{"compound": "In₅Cu₁₀B₅As₂S₁₈", "space_group": "P1", "system": "pair arrangement: intermediate", "method": "OFR2", "remark": "doubtful: it includes the strain energy of another functional's geometry", "interaction energy of the pair (negative for attraction) [eV]": -0.276}
{"compound": "Sr2In4O7N", "space_group": "P1", "system": "far pair", "method": "r2SCANh", "remark": "doubtful: it includes the strain energy of another functional's geometry", "interaction energy of the pair (negative for attraction) [eV]": 0.026}
{"compound": "ReSi₅N₈", "space_group": "P1", "system": "two dopants in close proximity", "method": "DFT (LDA)", "remark": "doubtful: it includes the strain energy of another functional's geometry", "interaction energy of the pair (negative for attraction) [eV]": -1.913}
{"compound": "In₄Zn₄PO₉", "space_group": "R3m", "system": "pair arrangement: intermediate", "method": "PET-OMat-S (machine-learned potential)", "interaction energy of the pair (negative for attraction) [eV]": 2.144}